Calculated properties

Calculations on VMn3Co4 (I4/mmm) with r²SCAN with spin–orbit coupling yield a spin magnetization of 1.72 T.
Calculations on CuGaTeS (Cc) with AM05 yield an electron band mass of 0.09 m0.
With DFT (r2SCAN), we obtain for Tl2CuInF6 (Fm-3m, #225) a closest In–F contact distance of 2.10 Å, a closest Cu–F contact distance of 2.18 Å and a closest Tl–F contact distance of 3.03 Å.
Calculations on La8As3PS4 (R-3m, #166) with r²SCAN+rVV10 yield an unscreened Drude plasma energy of 4.02 eV, a lowest bare plasma energy over all polarisations of 3.91 eV, an energy of the lowest plasmon mode of 1.52 eV, a width of the transparency window above the plasmon of 0.46 eV, a solar-weighted absorptance of an optically thick sample of 56 % and a luminous transmittance T_lum for a 10 nm thin film of 68 %.
With DFT (r2SCAN), we obtain for Sr8AgGa2 (Cm, #8) a magnetization M of 0.08 Bohr magnetons per atom.
Calculations on V5Cr4Ni (P4/mmm, #123) with DFT (r2SCAN) yield a principal component of the electric field gradient at the nickel site of -1.53 ×10²¹ V/m², an EFG asymmetry parameter η at the Ni site of 0.00, a magnitude of CQ(Ni) of 6.01 MHz and a highest Ni NQR frequency of 3.00 MHz.
Calculations on low-temperature Ag7PS6 argyrodite with hybrid DFT (HSE06) yield a clamped-ion dielectric permittivity ε(∞) of 6.53, a refraction index of 2.56, a refractive index anisotropy (Δn) of 0.000, a below-gap reflectance of 0.192 and an αel of 43.9 Å³ per formula unit.
With DFT (r2SCAN), we obtain for DyMo2SbO9 (C2/c, #15) (remark: 4f levels left out) an E above hull of 0.0 meV/atom, a ρ of 5.10 g cm⁻³ and a DFT+SOC formation energy of -2.392 eV atom⁻¹.
Calculations on neutral V_Si in Fe11Si5 (Pm-3m, #221) (lattice site 1a (0 0 0), μ_Si at the Si-rich limit) with DFT (r2SCAN) yield an energy of formation with atoms fixed at their unrelaxed positions of 0.88 eV and a change in net magnetic moment of 5.8 μB.
With DFT (r2SCAN), we obtain for Bi2(SO4)3 (P21/c, #14) an effective hole mass parallel to b of 3.2 m0, a m* of holes at 15° from the normal to (100) of 4.5 m0 and a hole effective mass at 15° from the c axis of 14 m0.
Calculations on AuInSnS3 (Cmcm, #63) with r²SCAN with spin–orbit coupling (remark: The undoped crystal's own electrons and holes change the coefficient by 10 μV/K or more up to 10¹⁸ per cm³ at 900 K, and the second set's often at heavier doping and lower temperature too. Those values hang on the gap, and on giving electrons and holes the same relaxation time. r2SCAN usually makes a gap too narrow. HSE06 gives these bands a gap of 1.26 eV) yield an intrinsic Seebeck coefficient along the b axis at 600 K of 349 μV/K, an intrinsic Seebeck coefficient along the b axis at 900 K of 220 μV/K and a Seebeck coefficient Sc of the undoped material at 900 K of -163 μV/K.
Calculations on FrOsF6 (R-3m, #166) ((10-10) biaxial strain, ε = -1%) with DFT (r2SCAN) yield a highest spin magnetic moment among all atomic sites of 1.674 μB, a strain energy of 0.388 meV/atom and an average in-plane stress (tensile positive) of -0.295 GPa.
Calculations on O vacancy in HfV2O7 (Pa-3) (site 24d at 0.06 0.7 0.41) with r²SCAN with HSE06 band edges (remark: further charges may be stable) yield a number of unpaired electrons per defect of charge +2 of 0.00 and a number of unpaired electrons per defect of charge +1 of 1.
With r²SCAN+U, we obtain for LaFeTeO6 (P-31c, #163) a magnetization M of 0.00 Bohr magnetons per atom.
With DFT (r2SCAN), we obtain for SrY5S6 (C2/m, #12) an ε2^inter(3 eV) of 0.94 and an ε2^inter(5 eV) of 3.4.
Calculations on the (100) K2CrO4 surface (Pnma, #62) (K-terminated, with 3 O, Cr and KO beneath, from the bulk band edges) with hybrid DFT (HSE06) yield a surface ionization potential of 7.36 eV.
With r²SCAN+U ΔSCF, scaled to measurement, we obtain for wollastonite (CaSiO3) (P-1, #2) an est. first 4f-to-5d transition energy of Ce(III) in absorption of 3.65 eV.
With SevenNet-0 (machine-learned potential), we obtain for Y2Ni4AlGe3 (P-4m2, #115) (under uniaxial strain of -1.5% in the [100] direction) a volume of 15.9 Å3/atom.
Calculations on the (103) Ti4Sn surface (Imma, #74) with DFT (r2SCAN) yield a WF of 4.15 eV.
Calculations on electrons in the conduction band of PrOI (P4/nmm, #129) with hybrid DFT (HSE06) yield a Seebeck coefficient at 600 K and a carrier concentration of 1e+18 cm⁻³ of -751 μV/K, a Seebeck coefficient at 600 K and a carrier concentration of 1e+19 cm⁻³ of -553 μV/K, a Seebeck coefficient at 600 K and a carrier concentration of 1e+20 cm⁻³ of -355 μV/K and a Seebeck coefficient at 600 K and a carrier concentration of 1e+21 cm⁻³ of -160 μV/K.
Calculations on KEuMo2O8 (P-1, #2) (for T = 600 K) with DFT (r2SCAN) yield a third-order force as a percentage of the second-order force for classical thermal displacements of 21, a percentage of the inverse lifetime of heat-carrying phonons due to four-phonon collisions of 20 and a coherence contribution to lattice thermal conductivity in percent of 49.
Calculations on the (311) TaRuB surface (Pmma, #51) with DFT (r2SCAN) yield a r2SCAN-calculated fluorine adsorption energy ΔE_F of -2.182 eV.
With DFT (r2SCAN), we obtain for Y2Ir3Si4 (Cmce, #64) an average Y Bader charge of 1.68 e, an average Ir Bader charge of -1.59 e and an average Si Bader charge of 0.35 e.
With r²SCAN+U, we obtain for RbNa2MoF6 (Pnnm, #58) a magnetization M of 0.30 Bohr magnetons per atom.